{"compound": "Al₃InAs₃Sb", "space_group": "R3m", "method": "HSE", "volume of the conventional unit cell (hexagonal axes) [Å³]": 618.9, "number of formula units Z": 3}